Within r²SCAN with spin–orbit coupling, VCrMnIr (F-43m) is found to have a V orbital moment for magnetization along the a axis of 0.012 Bohr magnetons, a Cr orbital moment for magnetization along the a axis of 0.023 Bohr magnetons, a Mn orbital moment for magnetization along the a axis of 0.032 Bohr magnetons and an Ir orbital moment for magnetization along the a axis of -0.029 Bohr magnetons.
La3MnAl3Si2 (P-62m) was studied in r²SCAN with spin–orbit coupling, where its La orbital moment for magnetization along the a axis equals -0.001 Bohr magnetons.
Al2TiCl8 (C2/c) was studied in r²SCAN with spin–orbit coupling, where its Ti orbital magnetic moment (spin quantization axis along b) equals -0.026 Bohr magnetons.
Within r²SCAN with spin–orbit coupling, VMo2CoP4 (P-3m1) is found to have a V orbital moment for magnetization along the a axis of -0.005 Bohr magnetons.
Within r²SCAN with spin–orbit coupling, TiCrRuGa (F-43m) is found to have a Ti orbital moment for magnetization along the a axis of -0.010 Bohr magnetons and a Ru orbital moment for magnetization along the a axis of -0.002 Bohr magnetons.
Within r²SCAN with spin–orbit coupling, Zr2TiIn (C2/m) is found to have a Zr orbital magnetic moment (spin quantization axis along b) of -0.002 Bohr magnetons.
Ti2VPd (P4/mmm) was studied in r²SCAN with spin–orbit coupling, where its V orbital moment for magnetization along [1 −1 0] equals -0.013 Bohr magnetons and its orbital moment of V for c-axis magnetisation equals -0.014 Bohr magnetons.
Within r²SCAN with spin–orbit coupling, VRhGe (P4/nmm) is found to have an orbital moment of V for c-axis magnetisation of -0.008 Bohr magnetons.
Within r²SCAN with spin–orbit coupling, GaCrTi3Se8 (R3m) is found to have a Ti orbital moment for magnetization along [0.50 1 0.09] of -0.013 Bohr magnetons and a Ti orbital moment for magnetization along the a axis of -0.005 Bohr magnetons.
FeCoNiGa (F-43m) was studied in r²SCAN with spin–orbit coupling, where its Fe orbital moment for magnetization along the a axis equals 0.041 Bohr magnetons, its Co orbital moment for magnetization along the a axis equals 0.049 Bohr magnetons and its Ni orbital moment for magnetization along the a axis equals 0.035 Bohr magnetons.
ScCoPtAl (F-43m) was studied in r²SCAN with spin–orbit coupling, where its Pt orbital moment for magnetization along the a axis equals 0.003 Bohr magnetons.
Within r²SCAN with spin–orbit coupling, TlGeVI6 (P312) is found to have an orbital moment of V for c-axis magnetisation of -0.062 Bohr magnetons and a V orbital magnetic moment (spin quantization axis along b) of -0.057 Bohr magnetons.